{"formula": "wurtzite aluminum nitride", "case": "defect pair of a N-site vacancy and a substitutional Ge impurity at the Al site (VN–GeAl)", "xc": "HSE06", "remark": "Ge_Al–v_N(-4) may not be converged; a lower state of Ge_Al–v_N(-3) may be missing", "(3-/4-) defect level above the top of the valence band [eV]": 5.40, "(3-/4-) defect level below the bottom of the conduction band [eV]": 0.20}
{"formula": "InAsS3", "sg": "Cmc2_1, #36", "case": "In-site vacancy (VIn)", "xc": "r2SCAN+rVV10 with HSE06 band edges", "remark": "further charges may be stable", "(2+/3-) defect level above the top of the valence band [eV]": 0.47, "(2+/3-) defect level below the bottom of the conduction band [eV]": 1.03}
{"formula": "a-Si42.86N57.14 (at.%)", "case": "substitutional C impurity at the Si site (CSi), site-to-site average", "xc": "HSE06", "remark": "this method failed its lab check in oxides; a learned potential made the glass", "(0/1-) defect level above the top of the valence band [eV]": 3.00, "(0/1-) defect level below the bottom of the conduction band [eV]": 1.21, "(1-/2-) defect level above the top of the valence band [eV]": 2.40, "(1-/2-) defect level below the bottom of the conduction band [eV]": 1.81, "(0/2-) defect level above the top of the valence band [eV]": 2.70, "(0/2-) defect level below the bottom of the conduction band [eV]": 1.51}
{"formula": "wurtzite indium(III) arsenide", "sg": "P6_3mc, #186", "case": "substitutional Se impurity at the As site (SeAs)", "xc": "r2SCAN+rVV10 with HSE06 band edges", "(1+/0) defect level above the top of the valence band [eV]": 0.46, "(1+/0) defect level below the bottom of the conduction band [eV]": 0.00}